Simulation summary

r2SCAN+rVV10 predicts that C3H4ON2S (space group #2) has a formation energy relative to the convex hull of 120 meV/atom, an E_coh of 4.66 eV per atom and a density of 1.77 g/cm^3.
r2SCAN+rVV10 gives monoclinic La2Si2O7(001)/tetragonal GeO2(101) a closest atomic contact across the interface of 1.85 Å.